Simulation summary

compound & symmetry & functional & remark & result \\
\hline
Ga$_{7}$N$_{2}$P$_{2}$As$_{3}$ & Cm, No. 8 & PBEsol & - & unit-cell volume 508.1 Å³; number of atoms in the cell 28 \\
InLaOI$_{2}$ & P4/nmm, No. 129 & rev-vdW-DF2 & - & volume of the conventional unit cell 308.1 Å³; number of atoms in the cell 10; volume per atom 30.81 Å³ \\
ZrSe$_{5}$ & Cmcm, No. 63 & r2SCAN+D3(BJ) & - & unit cell volume (Z = 4) 630.1 Å³; volume per atom 26.25 Å³ \\
CuAsCl$_{4}$ & C2/m, No. 12 & PET-OMAD-S+D3(BJ) (machine-learned potential) & - & unit cell volume (Z = 2) 249.1 Å³; volume per atom 20.76 Å³ \\
Al$_{2}$Co$_{4}$FeMo & R-3m, No. 166 & r²SCAN & - & volume of the conventional unit cell (hexagonal axes, Z = 3) 287.9 Å³; volume per atom 12.00 Å³ \\
WMo$_{3}$Ta$_{4}$N$_{4}$ & I4mm, No. 107 & r²SCAN & - & cell volume 297.8 Å³; number of atoms in the cell 24 \\
AuCu3-type Pb$_{3}$U & - & optPBE-vdW & not the ground state & volume of the conventional unit cell 116.0 Å³; number of atoms in the cell 4 \\
Ac$_{2}$RaTe$_{3}$S$_{3}$ & C2/m, No. 12 & r2SCAN+rVV10 & - & volume of the conventional unit cell 1092 Å³; number of formula units Z 4 \\